Calculated properties

* Cl as an interstitial at the interface of MoSi2(110) on Si(111), 0.49×10¹⁴ per cm²: r2SCAN (remark: another sort of site lies lower; a nearly equal site gives another shift; an idealized interface; this method failed its lab check) change in n-type Schottky barrier height (doped − undoped) -0.02 eV